DFT results

1. ScRbO2 [P4/nmm], at 3 GPa: DFT-r2SCAN lowest optical phonon at the zone centre (negative if imaginary) 75.94 cm⁻¹, mean electronic relative permittivity 3.164, long-wavelength refractive index (mean over directions) 1.779, birefringence (extraordinary less ordinary index) 0.063
2. Mo2MgCaN6 [P1]: PET-OMAD-S (machine-learned potential) lowest optical phonon at the zone centre (negative if imaginary) 111.0 cm⁻¹
3. SnTlAgCl5F [P1]: rVV10 lowest optical phonon at the zone centre (negative if imaginary) 28.48 cm⁻¹
4. PbBa4TeSe4 [I4/m]: PET-OMAD-S (machine-learned potential) lowest optical phonon at the zone centre (negative if imaginary) 30.95 cm⁻¹